With r²SCAN+U, with Gd³⁺ and U = 5 eV, we obtain for Gd3Al5O12 [Ia-3d] (U: 5, valence: 3) a position of the highest occupied 4f level (r2SCAN+U) of -4.2 eV and a bottom of the unoccupied 4f states (r2SCAN+U) of 7.4 eV.